Mg6RhAu3 (P21/m) / r²SCAN / cell volume (Z = 2) 349.4 Å³
Hf3Si7 (Cmcm, No. 63) / r²SCAN / conventional cell volume 646.0 Å³ / number of formula units Z 4
Ga3BAs4 (R3m) / GGA-PBEsol / conventional cell volume (hexagonal axes) 488.2 Å³ / number of atoms in the cell 24 / volume per atom 20.34 Å³
CuHg2GaSe4 (I-4, No. 82) / AM05 / unit-cell volume (Z = 2) 411.1 Å³
RbAgPo (P4/nmm, No. 129) / PET-MAD-S 1.6 (machine-learned potential) / unit cell volume (6 atoms) 209.8 Å³ / volume per atom 34.97 Å³
ZnBeIn4S8 (F-43m, No. 216) / r²SCAN / volume of the unit cell (Z = 4) 1160 Å³
Mg2AgZnGa (P2_1/m, No. 11) / r²SCAN / cell volume 180.7 Å³ / number of atoms in the cell 10
CeSn3 (Pm-3m, No. 221) / r²SCAN / unit cell volume (4 atoms) 106.3 Å³ / volume per atom 26.57 Å³
GaAl2As3 (P3m1, No. 156) / WC / volume of the conventional unit cell 139.6 Å³ / number of atoms in the cell 6 / volume per atom 23.26 Å³
Lu2AgCuS4 (P3m1) / r²SCAN / unit cell volume (8 atoms) 167.8 Å³
Ba6Bi6O17 (Immm, No. 71) / r²SCAN / cell volume 1005 Å³ / number of formula units Z 2
SnWO5 (I4mm) / BLYP / unit cell volume 278.7 Å³ / number of formula units Z 2
AuCoO2 (P6_3/mmc, No. 194) / GGA-PBEsol / volume of the conventional unit cell 86.21 Å³ / number of formula units Z 2 / volume per atom 10.78 Å³
Cs2KIrH6 (Fm-3m, No. 225) / r²SCAN / volume of the unit cell 692.5 Å³ / number of formula units Z 4
CrFeAs4 (P2/m, No. 10) / r²SCAN / conventional cell volume (Z = 1) 98.70 Å³ / volume per atom 16.45 Å³
WMoO6 (P4/mmm) / PBEsol+U / unit-cell volume (8 atoms) 109.5 Å³